First-principles data

formula  symmetry  theory  E_above_hull [meV atom⁻¹]  density [g/cm3]
MnSrCs2Br6  P-3m1, No. 164  r²SCAN+U+rVV10  45  4.04